{"compound": "Rb2AgCuBr4Cl2", "space_group": "I4/mmm, tetragonal", "method": "r2SCAN+U+rVV10", "reflectance at 450 nm [%]": 6, "reflectance at 550 nm [%]": 14, "reflectance at 633 nm [%]": 16, "reflectance at 650 nm [%]": 20}
{"compound": "Y3Ir2Ge4", "space_group": "C2/m, monoclinic", "method": "r2SCAN", "reflectance at 450 nm [%]": 45, "reflectance at 550 nm [%]": 46, "reflectance at 633 nm [%]": 46, "reflectance at 650 nm [%]": 47}
{"compound": "Zr3Ti2Ga3", "space_group": "P6_3/mcm, hexagonal", "method": "r2SCAN", "reflectance at 450 nm [%]": 46, "reflectance at 550 nm [%]": 55, "reflectance at 633 nm [%]": 53, "reflectance at 650 nm [%]": 54}
{"compound": "Hf3V8Mo", "space_group": "P3m1, trigonal", "method": "r2SCAN", "reflectance at 450 nm [%]": 62, "reflectance at 550 nm [%]": 63, "reflectance at 633 nm [%]": 63, "reflectance at 650 nm [%]": 64}
{"compound": "BaMgAlGe2", "space_group": "I-4m2, tetragonal", "method": "r2SCAN", "reflectance at 450 nm [%]": 54, "reflectance at 550 nm [%]": 49, "reflectance at 633 nm [%]": 45, "reflectance at 650 nm [%]": 44}
{"compound": "YZrAu4Zn2", "space_group": "P4/mmm, tetragonal", "method": "r2SCAN", "reflectance at 450 nm [%]": 48, "reflectance at 550 nm [%]": 52, "reflectance at 633 nm [%]": 53, "reflectance at 650 nm [%]": 55}
{"compound": "Nb6Mo5Ir", "space_group": "Immm", "method": "r2SCAN", "reflectance at 450 nm [%]": 56, "reflectance at 550 nm [%]": 60, "reflectance at 633 nm [%]": 65, "reflectance at 650 nm [%]": 65}
{"compound": "Tl3WO7", "space_group": "Cmcm, orthorhombic", "method": "r2SCAN", "reflectance at 450 nm [%]": 25, "reflectance at 550 nm [%]": 22, "reflectance at 633 nm [%]": 19, "reflectance at 650 nm [%]": 18}
{"compound": "Cs3YTh2S6", "space_group": "C2/m, monoclinic", "method": "r2SCAN+rVV10", "reflectance at 450 nm [%]": 11, "reflectance at 550 nm [%]": 10, "reflectance at 633 nm [%]": 13, "reflectance at 650 nm [%]": 13}
{"compound": "ZrPd12Al3", "space_group": "P4/mmm, tetragonal", "method": "r2SCAN", "reflectance at 450 nm [%]": 60, "reflectance at 550 nm [%]": 65, "reflectance at 633 nm [%]": 62, "reflectance at 650 nm [%]": 61}
{"compound": "Ag2Au7Al2", "space_group": "Imm2, orthorhombic", "method": "r2SCAN", "reflectance at 450 nm [%]": 64, "reflectance at 550 nm [%]": 75, "reflectance at 633 nm [%]": 78, "reflectance at 650 nm [%]": 79}
{"compound": "BaMg2Ag", "space_group": "Cmcm, orthorhombic", "method": "r2SCAN", "reflectance at 450 nm [%]": 72, "reflectance at 550 nm [%]": 63, "reflectance at 633 nm [%]": 55, "reflectance at 650 nm [%]": 55}
{"compound": "Pd6AuBi", "space_group": "P4/mmm, tetragonal", "method": "r2SCAN", "reflectance at 450 nm [%]": 60, "reflectance at 550 nm [%]": 61, "reflectance at 633 nm [%]": 64, "reflectance at 650 nm [%]": 65}
{"compound": "Ta2FeAl3", "space_group": "P6_3/mmc, hexagonal", "method": "r2SCAN", "reflectance at 450 nm [%]": 51, "reflectance at 550 nm [%]": 51, "reflectance at 633 nm [%]": 51, "reflectance at 650 nm [%]": 51}
{"compound": "Ba2AuAl2", "space_group": "C2/c, monoclinic", "method": "r2SCAN", "reflectance at 450 nm [%]": 47, "reflectance at 550 nm [%]": 49, "reflectance at 633 nm [%]": 49, "reflectance at 650 nm [%]": 50}
{"compound": "Nb3Mo2Pd", "space_group": "P4/mmm, tetragonal", "method": "r2SCAN", "reflectance at 450 nm [%]": 58, "reflectance at 550 nm [%]": 66, "reflectance at 633 nm [%]": 67, "reflectance at 650 nm [%]": 68}
{"compound": "Hf4PdZn", "space_group": "Cmmm, orthorhombic", "method": "r2SCAN", "reflectance at 450 nm [%]": 54, "reflectance at 550 nm [%]": 52, "reflectance at 633 nm [%]": 53, "reflectance at 650 nm [%]": 53}
{"compound": "Ca2Mg3Pt2In", "space_group": "Cm, monoclinic", "method": "r2SCAN", "reflectance at 450 nm [%]": 50, "reflectance at 550 nm [%]": 55, "reflectance at 633 nm [%]": 67, "reflectance at 650 nm [%]": 67}
{"compound": "Ta3Al5", "space_group": "Cmmm, orthorhombic", "method": "r2SCAN", "reflectance at 450 nm [%]": 48, "reflectance at 550 nm [%]": 53, "reflectance at 633 nm [%]": 55, "reflectance at 650 nm [%]": 56}
{"compound": "LiSr2Ge3", "space_group": "Fmmm", "method": "r2SCAN", "reflectance at 450 nm [%]": 40, "reflectance at 550 nm [%]": 40, "reflectance at 633 nm [%]": 39, "reflectance at 650 nm [%]": 38}
{"compound": "YIrCu", "space_group": "Imma, orthorhombic", "method": "r2SCAN", "reflectance at 450 nm [%]": 57, "reflectance at 550 nm [%]": 59, "reflectance at 633 nm [%]": 59, "reflectance at 650 nm [%]": 59}
{"compound": "Ca2MgSi2", "space_group": "C2/m, monoclinic", "method": "r2SCAN", "reflectance at 450 nm [%]": 49, "reflectance at 550 nm [%]": 45, "reflectance at 633 nm [%]": 46, "reflectance at 650 nm [%]": 45}
{"compound": "BaNiIn6", "space_group": "P4/mmm, tetragonal", "method": "r2SCAN", "reflectance at 450 nm [%]": 61, "reflectance at 550 nm [%]": 62, "reflectance at 633 nm [%]": 57, "reflectance at 650 nm [%]": 56}
{"compound": "LaCo2Al", "space_group": "P6_3/mmc, hexagonal", "method": "r2SCAN", "reflectance at 450 nm [%]": 45, "reflectance at 550 nm [%]": 52, "reflectance at 633 nm [%]": 61, "reflectance at 650 nm [%]": 62}
{"compound": "Ca2Pd5In", "space_group": "I4/mmm", "method": "r2SCAN", "reflectance at 450 nm [%]": 50, "reflectance at 550 nm [%]": 54, "reflectance at 633 nm [%]": 58, "reflectance at 650 nm [%]": 59}
{"compound": "LaRuSn", "space_group": "Pnma, orthorhombic", "method": "r2SCAN", "reflectance at 450 nm [%]": 50, "reflectance at 550 nm [%]": 47, "reflectance at 633 nm [%]": 47, "reflectance at 650 nm [%]": 47}
{"compound": "La2AgAuZn4", "space_group": "Amm2, orthorhombic", "method": "r2SCAN", "reflectance at 450 nm [%]": 54, "reflectance at 550 nm [%]": 62, "reflectance at 633 nm [%]": 59, "reflectance at 650 nm [%]": 58}
{"compound": "ordered PdIn0.75Ga0.25", "space_group": "P4/mmm, tetragonal", "method": "r2SCAN", "reflectance at 450 nm [%]": 43, "reflectance at 550 nm [%]": 47, "reflectance at 633 nm [%]": 53, "reflectance at 650 nm [%]": 57}